amorphous Si95H5 at 2.335 g/cm³ by r²SCAN with HSE06's shift (remark: a learned potential made the glass; this method failed a lab check: refractive index) -> real part of the refractive index at 633 nm 4.202